DFT results

According to r2SCAN+rVV10, Mg<sub>2</sub>ZrBr<sub>6</sub> (P2<sub>1</sub>/m, No. 11) has a net magnetic moment of 0.00 μB/formula unit. According to r²SCAN, VAl<sub>3</sub>C<sub>3</sub> (P6<sub>3</sub>/mmc, No. 194) has a net magnetic moment of 0.00 μB/formula unit. According to r²SCAN, NbVAl<sub>2</sub> (P4/mmm, No. 123) has a net magnetic moment of 0.00 μB/formula unit. According to r²SCAN, La<sub>2</sub>CoNi (Amm2, No. 38) has a net magnetic moment of 0.00 μB/formula unit. At the r²SCAN level, Cd<sub>3</sub>IrO<sub>6</sub> (R-3, No. 148) shows a net magnetic moment of 0.00 μB/formula unit. According to HSE06+D3, Hg2CdSeS2 (Cmc21) has a net magnetic moment of 0.00 μB/formula unit. According to r²SCAN, α-Al2O3 (R-3c) has a net magnetic moment of 0.00 μB/formula unit. At the r2SCAN+rVV10 level, MnO (Cmc2<sub>1</sub>, No. 36) shows a net magnetic moment of 0.00 μB/formula unit. At the r2SCAN+rVV10 level, Cr3Ni2Si (I41/a) shows a net magnetic moment of 0.00 μB/formula unit. At the rev-vdW-DF2 level, AuFeF<sub>6</sub> (P-1, No. 2) (remark: other calculations of this phase find no net moment) shows a net magnetic moment of 4.14 μB/formula unit. At the r²SCAN level, Dy2Ir3Al (R-3m) (remark: 4f moments left out) shows a net magnetic moment of 0.00 μB/formula unit. At the HSE06+D3 level, C15 LaPt<sub>2</sub> (Fd-3m, No. 227) shows a net magnetic moment of 0.00 μB/formula unit.